Calculated properties

1. Co9AuSn2 (P-3m1): MACE-MPA-0 (machine-learned potential) unit cell volume (12 atoms) 155.7 Å³